Simulation summary

compound	space group	method	vibrational free energy F_vib at T = 50 K [meV atom⁻¹]	vibrational free energy F_vib at T = 100 K [meV atom⁻¹]	vibrational free energy F_vib at T = 200 K [meV atom⁻¹]	vibrational free energy F_vib at T = 298 K [meV atom⁻¹]	vibrational free energy F_vib at T = 600 K [meV atom⁻¹]	vibrational free energy F_vib at T = 1000 K [meV atom⁻¹]
AgCd2AlO4	I-42m	r²SCAN	57	53	36	12	-100	-304